Compound & Space group & Functional & Result \\
\hline
Ni5S8 & F-43m & r2SCAN & Ni 3d electron count per atom (filled states) 8.5; occupied Ni 3d band center relative to the Fermi level -3.02 eV; S 3p electron count per atom (filled states) 4.5; occupied S 3p band center relative to the Fermi level -4.18 eV \\
KTlTeF6 & P-31c & r2SCAN & Te 5s electron count per atom (filled states) 1.8; DOS-weighted average of E − E_VBM over occupied Te 5s states -8.48 eV; Te 5p electron count per atom (filled states) 1.4; DOS-weighted average of E − E_VBM over occupied Te 5p states -6.35 eV; F 2p electron count per atom (filled states) 5.6; DOS-weighted average of E − E_VBM over occupied F 2p states -4.11 eV \\
Rb2AuInBr6 & P1 & r2SCAN+rVV10 & In 5p electron count per atom (filled states) 1.5; Br 4p electron count per atom (filled states) 5.5; DOS-weighted average of E − E_VBM over occupied Br 4p states -1.54 eV \\
LiGe3SbTe5 & R3m & r2SCAN+rVV10 & Ge 4s electron count per atom (filled states) 1.9; DOS-weighted average of E − E_VBM over occupied Ge 4s states -7.37 eV; Ge 4p electron count per atom (filled states) 2.2; Sb 5s electron count per atom (filled states) 1.9; DOS-weighted average of E − E_VBM over occupied Sb 5s states -8.82 eV; Sb 5p electron count per atom (filled states) 2.7 \\
YCuAu4Zn2 & R-3m & r2SCAN & Zn 3d electron count per atom (filled states) 10; occupied Zn 3d band center relative to the Fermi level -7.69 eV \\
Sr2NH & R-3m & r2SCAN & N 2p electron count per atom (filled states) 4.8; DOS-weighted average of E − E_VBM over occupied N 2p states -0.31 eV; H 1s electron count per atom (filled states) 1.6; DOS-weighted average of E − E_VBM over occupied H 1s states -3.04 eV \\
Zr2Ir4P3 & P-62m & r2SCAN & Zr 4d electron count per atom (filled states) 3.1; occupied Zr 4d band center relative to the Fermi level -3.11 eV; Ir 5d electron count per atom (filled states) 7.9; occupied Ir 5d band center relative to the Fermi level -4.03 eV; P 3p electron count per atom (filled states) 3.5; occupied P 3p band center relative to the Fermi level -6.09 eV \\
CsAg2Br2Cl & Cmcm & r2SCAN+rVV10 & Cl 3p electron count per atom (filled states) 5.6; DOS-weighted average of E − E_VBM over occupied Cl 3p states -2.57 eV \\
Y6MoO12 & R-3 & r2SCAN & Y 4d electron count per atom (filled states) 1.2; DOS-weighted average of E − E_VBM over occupied Y 4d states -2.18 eV; Mo 4d electron count per atom (filled states) 3.3; DOS-weighted average of E − E_VBM over occupied Mo 4d states -4.33 eV; O 2p electron count per atom (filled states) 4.9; DOS-weighted average of E − E_VBM over occupied O 2p states -1.74 eV \\
C5H9GdN2O8 & C2221 & r2SCAN+rVV10 & N 2p electron count per atom (filled states) 4.1; DOS-weighted average of E − E_VBM over occupied N 2p states -5.23 eV; H 1s electron count per atom (filled states) 0.7; DOS-weighted average of E − E_VBM over occupied H 1s states -5.90 eV; Gd 5d electron count per atom (filled states) 1.2; DOS-weighted average of E − E_VBM over occupied Gd 5d states -3.81 eV \\
MgS & P63mc & r2SCAN & S 3p electron count per atom (filled states) 5.5; DOS-weighted average of E − E_VBM over occupied S 3p states -1.29 eV \\
Ca4Pd3Au & Pmm2 & r2SCAN & Pd 4d electron count per atom (filled states) 9.7; occupied Pd 4d band center relative to the Fermi level -2.68 eV; Au 5d electron count per atom (filled states) 9.8; occupied Au 5d band center relative to the Fermi level -5.00 eV \\
Ba2Au4Zn3Sn & P-4m2 & r2SCAN & Sn 5s electron count per atom (filled states) 1.7; occupied Sn 5s band center relative to the Fermi level -7.31 eV; Sn 5p electron count per atom (filled states) 3.5; occupied Sn 5p band center relative to the Fermi level -2.76 eV \\
Re2O4Cl5 & P1 & r2SCAN+rVV10 & Re 5d electron count per atom (filled states) 4.2; DOS-weighted average of E − E_VBM over occupied Re 5d states -5.52 eV; O 2p electron count per atom (filled states) 4.5; DOS-weighted average of E − E_VBM over occupied O 2p states -4.29 eV; Cl 3p electron count per atom (filled states) 5.3; DOS-weighted average of E − E_VBM over occupied Cl 3p states -2.68 eV \\
Ca5(AsO4)3(O2) & P63/m & r2SCAN & As 4s electron count per atom (filled states) 0.5; occupied As 4s band center relative to the Fermi level -9.31 eV; As 4p electron count per atom (filled states) 1.2; occupied As 4p band center relative to the Fermi level -5.87 eV; O 2p electron count per atom (filled states) 5.0; occupied O 2p band center relative to the Fermi level -3.71 eV \\
Pt5AgSi & P4/mmm & r2SCAN & Pt 5d electron count per atom (filled states) 9.0; occupied Pt 5d band center relative to the Fermi level -3.12 eV; Ag 4d electron count per atom (filled states) 9.8; occupied Ag 4d band center relative to the Fermi level -4.37 eV; Si 3p electron count per atom (filled states) 2.7; occupied Si 3p band center relative to the Fermi level -5.34 eV \\
CaLuNi2Al4 & Amm2 & r2SCAN & Al 3p electron count per atom (filled states) 2.4; occupied Al 3p band center relative to the Fermi level -2.90 eV \\
GeAs2Te4 & R-3m & r2SCAN+rVV10 & Ge 4s electron count per atom (filled states) 1.8; DOS-weighted average of E − E_VBM over occupied Ge 4s states -7.56 eV; Ge 4p electron count per atom (filled states) 2.2; DOS-weighted average of E − E_VBM over occupied Ge 4p states -4.17 eV; As 4s electron count per atom (filled states) 1.9; DOS-weighted average of E − E_VBM over occupied As 4s states -10.98 eV \\
Cu2AuGeSe4 & I-42m & r2SCAN & Cu 3d electron count per atom (filled states) 9.7; occupied Cu 3d band center relative to the Fermi level -2.18 eV; Au 5d electron count per atom (filled states) 9.6; occupied Au 5d band center relative to the Fermi level -3.58 eV; Ge 4s electron count per atom (filled states) 1.4; occupied Ge 4s band center relative to the Fermi level -9.73 eV \\
C9H7NS2 & P21/c & r2SCAN+rVV10 & S 3p electron count per atom (filled states) 4.1; DOS-weighted average of E − E_VBM over occupied S 3p states -2.75 eV \\
La3Co2(CN)2N & I4/mmm & r2SCAN & La 5d electron count per atom (filled states) 1.6; occupied La 5d band center relative to the Fermi level -3.11 eV; La 4f electron count per atom (filled states) 0.2; occupied La 4f band center relative to the Fermi level -2.48 eV; Co 3d electron count per atom (filled states) 7.8; occupied Co 3d band center relative to the Fermi level -2.01 eV \\
Sc2Se & Cmcm & r2SCAN & Sc 3d electron count per atom (filled states) 1.8; occupied Sc 3d band center relative to the Fermi level -1.45 eV; Se 4p electron count per atom (filled states) 4.8; occupied Se 4p band center relative to the Fermi level -4.54 eV \\
Cs2ZnI2Br2 & Ama2 & r2SCAN+rVV10 & Br 4p electron count per atom (filled states) 5.7; DOS-weighted average of E − E_VBM over occupied Br 4p states -1.32 eV \\
ScGa2AlS6 & C2/c & r2SCAN & Sc 3d electron count per atom (filled states) 1.5; Ga 4s electron count per atom (filled states) 0.9; DOS-weighted average of E − E_VBM over occupied Ga 4s states -8.04 eV; Ga 4p electron count per atom (filled states) 1.6; Al 3p electron count per atom (filled states) 1.7; S 3p electron count per atom (filled states) 4.7 \\
Ti2Pd2SnGe & Pm & r2SCAN & Ti 3d electron count per atom (filled states) 2.8; DOS-weighted average of E − E_VBM over occupied Ti 3d states -1.68 eV; Pd 4d electron count per atom (filled states) 9.1; DOS-weighted average of E − E_VBM over occupied Pd 4d states -4.14 eV; Sn 5s electron count per atom (filled states) 1.4; DOS-weighted average of E − E_VBM over occupied Sn 5s states -7.66 eV \\
ordered Sr0.75Ca0.25Si2 & R32 & r2SCAN & Si 3p electron count per atom (filled states) 3.3; occupied Si 3p band center relative to the Fermi level -3.65 eV \\
Ni2Rh4IrPt2 & C2/m & r2SCAN & Pt 5d electron count per atom (filled states) 8.9; occupied Pt 5d band center relative to the Fermi level -3.89 eV \\
Sr2AgZn3Ge4 & P-4m2 & r2SCAN & Ag 4d electron count per atom (filled states) 9.8; occupied Ag 4d band center relative to the Fermi level -5.09 eV; Zn 3d electron count per atom (filled states) 10; occupied Zn 3d band center relative to the Fermi level -7.55 eV; Ge 4s electron count per atom (filled states) 1.7; occupied Ge 4s band center relative to the Fermi level -8.35 eV \\
Sr3Mg7Ga4 & C2/m & r2SCAN & Ga 4s electron count per atom (filled states) 1.7; occupied Ga 4s band center relative to the Fermi level -6.01 eV; Ga 4p electron count per atom (filled states) 3.7; occupied Ga 4p band center relative to the Fermi level -1.59 eV \\
Sr2Ni3PtSn4 & P-4m2 & r2SCAN & Sn 5p electron count per atom (filled states) 3.1; occupied Sn 5p band center relative to the Fermi level -2.89 eV \\
C12H17NO6 & P21 & r2SCAN+rVV10 & N 2p electron count per atom (filled states) 4.0; DOS-weighted average of E − E_VBM over occupied N 2p states -6.97 eV \\
Sr2Ca3Ge4 & P21/c & r2SCAN & Ge 4s electron count per atom (filled states) 1.6; occupied Ge 4s band center relative to the Fermi level -7.75 eV; Ge 4p electron count per atom (filled states) 3.8; occupied Ge 4p band center relative to the Fermi level -1.48 eV \\